Computed values

Calculations on TiV2 intermetallic in I4/mmm with r²SCAN yield a conventional cell volume (Z = 2) of 87.61 Å³.
With r2SCAN+rVV10, we obtain for Nb2IrAl3 in P63/mmc a conventional cell volume of 185.2 Å³ and a number of formula units Z of 2.
With GGA-PBEsol, we obtain for MgZnGe2O6 in R3 a conventional cell volume (hexagonal axes) of 295.9 Å³, a number of formula units Z of 3 and a volume per atom of 9.864 Å³.
Calculations on titanium tin carbide (Ti3SnC) in Pm-3m with r²SCAN yield a conventional cell volume (5 atoms) of 75.90 Å³ and a volume per atom of 15.18 Å³.
With GGA-PBE, we obtain for tantalum germanide (TaGe2) in Pnma a conventional cell volume of 206.4 Å³ and a number of atoms in the cell of 12.
With rev-vdW-DF2, we obtain for LuSBr in Pmmn a conventional cell volume of 166.6 Å³, a number of atoms in the cell of 6 and a volume per atom of 27.77 Å³.
Calculations on radium beryllium chloride (RaBeCl4) in Pnna with r2SCAN+rVV10 yield a conventional cell volume of 655.0 Å³ and a number of formula units Z of 4.
Calculations on gahnite (ZnAl2O4) with GGA-PBE yield a conventional cell volume of 546.0 Å³ and a number of formula units Z of 8.
Calculations on Ni3GeSi5 in P3m1 with r²SCAN yield a conventional cell volume of 120.8 Å³ and a number of formula units Z of 1.
Calculations on Ga2AlBN4 in P3m1 with PET-OMat-S (machine-learned potential) yield a conventional cell volume of 80.46 Å³ and a number of atoms in the cell of 8.
Calculations on ZrMn6GaSn5 in P-6m2 with r²SCAN yield a conventional cell volume (Z = 1) of 235.9 Å³.
With r2SCAN+SOC, we obtain for CaZnGa2Al intermetallic in F222 a conventional cell volume (Z = 4) of 381.4 Å³.
Calculations on cesium copper oxide (CsCu3O4) in P4/mmm with r2SCAN+rVV10 yield a conventional cell volume (Z = 1) of 139.7 Å³.
With r²SCAN, we obtain for NbAuGa intermetallic in P-6m2 a conventional cell volume (3 atoms) of 50.14 Å³.
Calculations on Ca3La(BO3)3 in Amm2 with GGA-PBEsol yield a conventional cell volume (32 atoms) of 402.2 Å³.
With GGA-PBEsol, we obtain for BaPtSn2 intermetallic in R-3m a conventional cell volume (hexagonal axes) of 329.7 Å³ and a number of atoms in the cell of 12.